{"compound": "ScRuSb", "space_group": "P-62m", "method": "DFT (r2SCAN)", "450 nm reflectance [%]": 49, "550 nm reflectance [%]": 49, "633 nm reflectance [%]": 46, "650 nm reflectance [%]": 45}